When CuNb [P6$_{3}$/mmc, no. 194] is calculated with HSE06 hybrid DFT, the lowest zone-center optical phonon frequency (negative if imaginary) is 135.6 cm-1.
When Mn$_{4}$WV [F-43m, no. 216] is calculated with r2SCAN meta-GGA, the normalized volume derivative of the magnetic moment, (V/M)(dM/dV) is 3.53 and the bulk modulus (K) is 140 GPa.
When MnEu$_{2}$H$_{6}$ [Fm-3m, no. 225] is calculated with r2SCAN meta-GGA, the n(Eu 5d) per atom summed over filled states is 1.5, the barycentre of the filled part of the Eu 5d band referenced to the valence band edge E$_{v}$ is -4.25 eV, the n(Eu 4f) per atom summed over filled states is 6.8, the barycentre of the filled part of the Eu 4f band referenced to the valence band edge E$_{v}$ is -0.18 eV, the n(Mn 3d) per atom summed over filled states is 6.0 and the barycentre of the filled part of the Mn 3d band referenced to the valence band edge E$_{v}$ is -1.85 eV.
When InAu$_{11}$Y [C2/m, no. 12] is calculated with r2SCAN meta-GGA, the density of states at the Fermi energy including spin-orbit interaction is 0.32 per eV per atom.